DFT-r2SCAN gives LaAsO3 in P21/c a constant-volume specific heat capacity at 298 K of 0.382 J/g·K.

r2SCAN+rVV10 gives AcBr3 in P63/m a constant-volume specific heat capacity at 298 K of 0.209 J/g·K.

DFT-r2SCAN gives CoCr2Se3S in Cm, #8 a constant-volume specific heat capacity at 298 K of 0.374 J/g·K.

DFT-r2SCAN gives CuAl2O4 in I41/amd, #141 a constant-volume specific heat capacity at 298 K of 0.664 J/g·K.

DFT-r2SCAN predicts that MgZn2TeO6 in C2/c, #15 has a constant-volume specific heat capacity at 298 K of 0.492 J/g·K.

r2SCAN+rVV10 predicts that ordered Sr0.5Ca0.5S in P4/nmm, #129 has a constant-volume specific heat capacity at 298 K of 0.485 J/g·K.

DFT-r2SCAN gives Ca3Al2(SeO3)6 in R-3c, #167 a constant-volume specific heat capacity at 298 K of 0.571 J/g·K.

DFT-r2SCAN gives YScS3 in Pnma, #62 a constant-volume specific heat capacity at 298 K of 0.493 J/g·K.

DFT-r2SCAN predicts that Bi2Cu2O2SeS in P4mm, #99 has a constant-volume specific heat capacity at 298 K of 0.267 J/g·K.

r2SCAN+U gives CrBO3 in R-3c, #167 a constant-volume specific heat capacity at 298 K of 0.659 J/g·K.

DFT-r2SCAN gives CaAgAsO4 in Cmcm, #63 a constant-volume specific heat capacity at 298 K of 0.475 J/g·K.

DFT-r2SCAN predicts that LiSiBO4 in I-4, #82 has a constant-volume specific heat capacity at 298 K of 0.895 J/g·K.

DFT-r2SCAN gives FrClF4 in C2/c, #15 a constant-volume specific heat capacity at 298 K of 0.392 J/g·K.